First-principles data

Calculations on hole-type charge carriers in ordered Mg0.4Cd0.6Te0.2S0.8 in I-4m2 with HSE06 + SOC yield a thermopower at 600 K for a doping level of 1e+18 cm⁻³ of 679 μV K⁻¹, a thermopower at 600 K for a doping level of 1e+19 cm⁻³ of 481 μV K⁻¹, a thermopower at 600 K for a doping level of 1e+20 cm⁻³ of 287 μV K⁻¹ and a thermopower at 600 K for a doping level of 1e+21 cm⁻³ of 93 μV K⁻¹.

Calculations on Cs2Te5 in Cmcm with r2SCAN + SOC (remark: The undoped crystal's own electrons and holes change the coefficient by 10 μV/K or more up to 10¹⁸ per cm³ at 600 K and up to 10¹⁹ at 900 K, and the second set's often at heavier doping and lower temperature too. Those values, of which some even have their sign reversed, hang on the gap, and on giving electrons and holes the same relaxation time. r2SCAN usually makes a gap too narrow. HSE06 gives these bands a gap of 0.83 eV) yield a carrier concentration n = p in the undoped material at 300 K of 1e+15 cm^-3, a carrier concentration n = p in the undoped material at 600 K of 3.7e+17 cm^-3 and a carrier concentration n = p in the undoped material at 900 K of 4.2e+18 cm^-3.

With r2SCAN meta-GGA, we obtain for Sr2Pd3Zn in P63/mmc (remark: metallic, and in good metals electrons carry most of the heat) a Pugh's ratio B/G of 2.80, a speed of sound (longitudinal) of 3.84 km s⁻¹, a S-wave velocity V_S of 1.89 km s⁻¹, a mean acoustic wave velocity of 2.12 km s⁻¹, a Debye characteristic temperature of 231 K and a minimal lattice thermal conductivity (k_min) of 0.57 W/m-K.

With HSE06 hybrid DFT, we obtain for Mg2MnCdSeTe3 in Pm (remark: not the ground state) a volume of 32.0 A^3/atom.

With r2SCAN+rVV10, we obtain for Ra2H2Po in I4/mmm a n(H 1s) per atom summed over filled states of 1.7, a normalized first moment of the occupied H 1s projected density of states about the VBM of -1.85 eV, a n(Po 6p) per atom summed over filled states of 5.4 and a normalized first moment of the occupied Po 6p projected density of states about the VBM of -0.83 eV.

Calculations on conduction-band electrons in CsPO3 in Pnma with HSE06 + SOC yield a (S²σ/τ)_max at T = 300 K of 2.9 ×10¹⁰ W/(m K² s), a (S²σ/τ)_max at T = 600 K of 8.2 ×10¹⁰ W/(m K² s) and a (S²σ/τ)_max at T = 900 K of 15 ×10¹⁰ W/(m K² s).

Calculations on Sr4Rh2HfO9 in P321 with r2SCAN shifted to the HSE06 gap yield a refractive index in the long-wavelength limit of 2.08, an ε_∞ of 4.31, a real part of the complex refractive index at 589 nm of 2.13, a birefringence Δn at long wavelengths of 0.192, an optical anisotropy Δn (589 nm) of 0.215 and an Abbe number of 28.

With r2SCAN meta-GGA, we obtain for Li2PtIn in F-43m a superconducting gap Δ of 0.031 meV, a London magnetic penetration depth of 33 nm, a ξ of 4700 nm, a renormalized Sommerfeld coefficient γ_0(1 + λ_ep) of 4.5 mJ/(K² mol of formula units), a total DOS at the Fermi level (both spins) of 0.34 per eV per atom and a plasma energy ħω_p of 7.2 eV.

Calculations on Mg2Ti5C3 in R-3m with r2SCAN meta-GGA yield a ΔE_f of -0.65 eV/atom.

With r2SCAN meta-GGA, we obtain for LiGd2RuO6 in P21/c an electron DOS effective mass of 5.9 m0, a 300 K effective density of conduction-band states N_C of 3.6e+20 cm^-3, an energy offset of the next same-spin conduction band of 0.00 eV, a m_h of 5.0 m0, a hole DOS mass m_dh of 8.2 m0 and a N_v at 300 K of 5.9e+20 cm^-3.

With r2SCAN+U, we obtain for GaVF3 in Pm-3m an energy above the convex hull of 194 meV per atom and a density ρ of 4.19 g/cm^3.

With r2SCAN+rVV10, we obtain for Gd2CBr2 in P-3m1 an energy above the convex hull of 15 meV per atom, a cohesive energy of the solid of 5.31 eV/atom and a density ρ of 6.62 g/cm^3.

With r2SCAN meta-GGA, we obtain for the L10 NiZn (100) surface (outermost layer half a layer of Ni, subsurface Zn) a Ni surface-atom displacement along the outward normal, referenced to the slab center of -0.30 angstrom.

With DFT (PBEsol), we obtain for Pd2Au2Bi in P4/mbm an electronic density of states near the Fermi level (within about 0.4 eV) of 0.457 states/eV per atom.

Calculations on ordered In0.5Ga0.5N in P-3m1 with DFT (PBEsol) yield a median optical transition energy of 5.320 eV.

Calculations on CaLaPd5Ge2 in P4/mmm with r2SCAN meta-GGA yield a reflectance (λ = 450 nm) of 57 %, a reflectance (λ = 550 nm) of 54 %, a reflectance (λ = 633 nm) of 52 % and a reflectance (λ = 650 nm) of 51 %.

Calculations on Ca3AsF3 in P21/m with DFT-LDA yield a ΔE_f of -2.96 eV/atom.

With r2SCAN meta-GGA, we obtain for Zr4FeRu3 in P4/mmm a ΔE_f of -0.55 eV/atom.

Calculations on Cr3C2 in Cmcm with r2SCAN meta-GGA yield an electronic density of states near the Fermi level (within about 0.2 eV) of 0.673 states/eV per atom.

With r2SCAN meta-GGA, we obtain for LaRhGe3 in I4mm a plasma energy ħω_p along a of 4.0 eV and a Drude plasma energy ħω_p in the c direction of 4.2 eV.

Calculations on Ca6Ge2O in P2_1/c with r2SCAN meta-GGA yield a number of electrons per f.u. not assigned to any atom of 0.98.

Measurements on BC2N (phase not stated) find a band gap of 2.0 eV. With GW (G0W0 from r2SCAN), we obtain for BC2N in R3m a calculated VBM–CBM gap of 5.59 eV.

With r2SCAN meta-GGA, we obtain for Ba2PtAg in Amm2 a color coordinate L* of 69, a redness (a*) of 4, a CIE b* of -1 and a CIELAB chroma C* of 4.

With r2SCAN meta-GGA, we obtain for YTa7O19 in P-6c2 (at T = 300 K) a median heat-carrier speed in the most thermally conductive direction of 2.9 km s⁻¹ and a median relaxation time of heat-carrying phonons along the highest-κ direction of 40 ps.